Simulation summary

* amorphous Fe79B13P8: r2SCAN (remark: a learned potential made the glass) mass per unit volume 7.22 g/cm3
* BaCu4O5 (space group C2/m, no. 12): r2SCAN theoretical density 6.03 g/cm3, cohesive energy Ec 4.37 eV per atom, N(EF) 0.045 per eV per atom
* Y2Rh3In (space group P-3m1, no. 164): r2SCAN theoretical density 8.94 g/cm3, formation energy with respect to competing phases 14 meV per atom, cohesive energy Ec 5.31 eV per atom, N(EF) 0.33 per eV per atom
* monocalcium aluminate (space group P2_1/m, no. 11): r2SCAN theoretical density 3.63 g/cm3, formation energy with respect to competing phases -11 meV per atom, cohesive energy Ec 6.27 eV per atom; vs experiment: CaAl2O4 (monoclinic, P21/c): density 2982 kg/m³
* amorphous Ga0.61Sn0.29Hf0.1O1.695: r2SCAN+rVV10 (remark: a learned potential made the glass) mass per unit volume 6.21 g/cm3
* amorphous AlSiOxNy (Al:Si = 60:40, O:N = 92:8): r2SCAN+rVV10 (remark: a learned potential made the glass) mass per unit volume 2.85 g/cm3
* Fe7Co4Ga (space group Cmmm, no. 65): r2SCAN theoretical density 8.35 g/cm3, formation energy with respect to competing phases 23 meV per atom, cohesive energy Ec 4.70 eV per atom, N(EF) 0.35 per eV per atom
* MoNi9Ga2 (space group P4/mmm, no. 123): r2SCAN theoretical density 9.43 g/cm3, formation energy with respect to competing phases -1 meV per atom, cohesive energy Ec 4.64 eV per atom, N(EF) 0.38 per eV per atom
* ilmenite sodium bismuthate: r2SCAN+rVV10 theoretical density 6.61 g/cm3, formation energy with respect to competing phases -11 meV per atom, cohesive energy Ec 3.77 eV per atom; vs experiment: density 6.5 g/cm³ (given as relative density)
* TaVCo4 (space group F-43m, no. 216): r2SCAN theoretical density 10.55 g/cm3, formation energy with respect to competing phases 55 meV per atom, cohesive energy Ec 5.30 eV per atom, N(EF) 0.82 per eV per atom
* InAlP2 (space group P-4m2): r2SCAN+rVV10 theoretical density 3.71 g/cm3, formation energy with respect to competing phases 14 meV per atom, cohesive energy Ec 3.90 eV per atom
* NaCuTe (space group P4/nmm, no. 129): r2SCAN theoretical density 5.26 g/cm3
* SrCr3Si (space group R-3m, no. 166): r2SCAN theoretical density 4.50 g/cm3, formation energy with respect to competing phases 152 meV per atom, cohesive energy Ec 3.45 eV per atom, N(EF) 0.55 per eV per atom
* ErCoGe2 (space group Cmcm, no. 63): r2SCAN theoretical density 8.99 g/cm3
* Ca3Zr4As3 (space group I4/mmm, no. 139): r2SCAN theoretical density 5.13 g/cm3, formation energy with respect to competing phases 223 meV per atom, cohesive energy Ec 4.57 eV per atom, N(EF) 0.36 per eV per atom
* arsenic pentasulfide (space group P2_1/c, no. 14): r2SCAN+rVV10 theoretical density 2.94 g/cm3, formation energy with respect to competing phases 66 meV per atom, cohesive energy Ec 3.13 eV per atom